Calculated properties

NpOCl4 (space group I4/m) by r²SCAN+rVV10 → Cl 3p orbital occupancy per atom 5.1, occupied Cl 3p band center relative to the valence band maximum -1.22 eV
Ca3Ti5O12 (space group R-3c) by PBEsol+U, on the structure from r²SCAN+U, of the electrons alone, at long wavelengths → birefringence δ 0.017, n 2.084
PdCr2O6 (space group Pnnm) by r²SCAN+U → square root of the a-axis mean-square displacement of O at 298 K 0.072 Å, b-axis RMS displacement of O at 298 K 0.064 Å, root mean square atomic displacement (O, ∥ c, 298 K) 0.068 Å
CuMn4InSe8 (space group F-43m) by r2SCAN meta-GGA (remark: metallic, and in good metals electrons carry most of the heat) → bulk/shear modulus ratio 3.41, longitudinal sound velocity 4.12 km s⁻¹, speed of sound (transverse waves) 1.89 km s⁻¹, average sound velocity 2.13 km s⁻¹, Debye temperature TD 226 K, minimum lattice thermal conductivity 0.56 W m-1 K-1
MgZn7S5Se3 (space group Cm), As substituting for S (site 3 of 5), 1 in 10 by MACE-MPA-0 (machine-learned potential) → substitutional energy 1.8 eV
Au5Bi (space group Cmmm) by r2SCAN meta-GGA → calculated VBM–CBM gap 0.0 eV
BaPb(BO3)2 (space group R-3) by r2SCAN meta-GGA → average volume per atom 14 Å³/atom
HfO2 (space group Pmn21) by r2SCAN meta-GGA → mean vibrational wavenumber of the Hf sublattice 164 cm^-1, mean vibrational wavenumber of the O sublattice 468 cm^-1
ZnScInO4 (space group Imma) by r2SCAN meta-GGA → closest Zn–O contact distance 2.01 Å, closest Sc–O contact distance 2.12 Å, closest In–O contact distance 2.17 Å
L10 PdAg, (100) surface by r2SCAN meta-GGA → surface energy σ 1.4 J/m^2
Ni2AuCuSn4 (space group P-3m1) by HSE06 hybrid DFT → electronic DOS in a window of about ±0.4 eV centered on the Fermi energy 0.306 states/eV per atom
Al2CrS4 (space group I-4) by r2SCAN meta-GGA → energy above the convex hull 64 meV per atom, cohesive energy 4.30 eV/atom, crystal density 2.54 g/cm³ [lab value: Al2CrS4 (spinel, Fd-3m): density 3.19 g/cm³ (X-ray density)]